Simulation summary

r2SCAN+rVV10 run on trigonal Bi4SnTe7 (P-3m1) finished: square root of the per-axis mean-square displacement (MSD) of Bi at 0 K = 0.039 Å, square root of the per-axis mean-square displacement (MSD) of Sn at 0 K = 0.045 Å, square root of the per-axis mean-square displacement (MSD) of Te at 0 K = 0.041 Å
r2SCAN+rVV10 run on Rb2P3 (Fmmm) finished: square root of the per-axis mean-square displacement (MSD) of Rb at 0 K = 0.055 Å, square root of the per-axis mean-square displacement (MSD) of P at 0 K = 0.063 Å
r2SCAN+rVV10 run on cubic BaCaAuBi (F-43m) finished: square root of the per-axis mean-square displacement (MSD) of Ba at 0 K = 0.042 Å, square root of the per-axis mean-square displacement (MSD) of Ca at 0 K = 0.063 Å, square root of the per-axis mean-square displacement (MSD) of Au at 0 K = 0.056 Å, square root of the per-axis mean-square displacement (MSD) of Bi at 0 K = 0.038 Å
r2SCAN+rVV10 run on orthorhombic LaScTe3 (Pnma) finished: square root of the per-axis mean-square displacement (MSD) of La at 0 K = 0.041 Å, square root of the per-axis mean-square displacement (MSD) of Sc at 0 K = 0.049 Å, square root of the per-axis mean-square displacement (MSD) of Te at 0 K = 0.041 Å
r2SCAN+U run on rhombohedral Sr3CoInO6 (R-3c) finished: square root of the per-axis mean-square displacement (MSD) of Sr at 0 K = 0.037 Å, square root of the per-axis mean-square displacement (MSD) of Co at 0 K = 0.034 Å, square root of the per-axis mean-square displacement (MSD) of In at 0 K = 0.032 Å, square root of the per-axis mean-square displacement (MSD) of O at 0 K = 0.055 Å
DFT-r2SCAN run on Au7P10I (P-31m) finished: square root of the per-axis mean-square displacement (MSD) of Au at 0 K = 0.038 Å, square root of the per-axis mean-square displacement (MSD) of P at 0 K = 0.045 Å, square root of the per-axis mean-square displacement (MSD) of I at 0 K = 0.051 Å
DFT-r2SCAN run on GeSi (Pmma) finished: square root of the per-axis mean-square displacement (MSD) of Ge at 0 K = 0.040 Å, square root of the per-axis mean-square displacement (MSD) of Si at 0 K = 0.048 Å
DFT-r2SCAN run on orthorhombic YWN3 (Cmcm) finished: square root of the per-axis mean-square displacement (MSD) of Y at 0 K = 0.035 Å, square root of the per-axis mean-square displacement (MSD) of W at 0 K = 0.027 Å, square root of the per-axis mean-square displacement (MSD) of N at 0 K = 0.054 Å
DFT-r2SCAN run on orthorhombic Na2PtO3 (Fddd) finished: square root of the per-axis mean-square displacement (MSD) of Na at 0 K = 0.058 Å, square root of the per-axis mean-square displacement (MSD) of Pt at 0 K = 0.025 Å, square root of the per-axis mean-square displacement (MSD) of O at 0 K = 0.052 Å
DFT-r2SCAN run on monoclinic Sc4N2S3 (C2/m) finished: square root of the per-axis mean-square displacement (MSD) of Sc at 0 K = 0.043 Å, square root of the per-axis mean-square displacement (MSD) of N at 0 K = 0.054 Å, square root of the per-axis mean-square displacement (MSD) of S at 0 K = 0.050 Å
r2SCAN+rVV10 run on tetragonal Ga2TeS4 (I4/m) finished: square root of the per-axis mean-square displacement (MSD) of Ga at 0 K = 0.045 Å, square root of the per-axis mean-square displacement (MSD) of Te at 0 K = 0.041 Å, square root of the per-axis mean-square displacement (MSD) of S at 0 K = 0.052 Å
DFT-r2SCAN run on Mn2SiS4 olivine finished: square root of the per-axis mean-square displacement (MSD) of Mn at 0 K = 0.052 Å, square root of the per-axis mean-square displacement (MSD) of Si at 0 K = 0.048 Å, square root of the per-axis mean-square displacement (MSD) of S at 0 K = 0.052 Å
DFT-r2SCAN run on trigonal Cs2PtC2 (P-3m1) finished: square root of the per-axis mean-square displacement (MSD) of Cs at 0 K = 0.052 Å, square root of the per-axis mean-square displacement (MSD) of Pt at 0 K = 0.038 Å, square root of the per-axis mean-square displacement (MSD) of C at 0 K = 0.065 Å
r2SCAN+rVV10 run on monoclinic MnSn2Te4 (C2/m) finished: square root of the per-axis mean-square displacement (MSD) of Mn at 0 K = 0.054 Å, square root of the per-axis mean-square displacement (MSD) of Sn at 0 K = 0.045 Å, square root of the per-axis mean-square displacement (MSD) of Te at 0 K = 0.043 Å
r2SCAN+U run on rhombohedral lanthanum nickel manganese oxide finished: square root of the per-axis mean-square displacement (MSD) of La at 0 K = 0.034 Å, square root of the per-axis mean-square displacement (MSD) of Ni at 0 K = 0.036 Å, square root of the per-axis mean-square displacement (MSD) of Mn at 0 K = 0.033 Å, square root of the per-axis mean-square displacement (MSD) of O at 0 K = 0.059 Å
DFT-r2SCAN run on cubic trizinc dinitride finished: square root of the per-axis mean-square displacement (MSD) of Zn at 0 K = 0.044 Å, square root of the per-axis mean-square displacement (MSD) of N at 0 K = 0.055 Å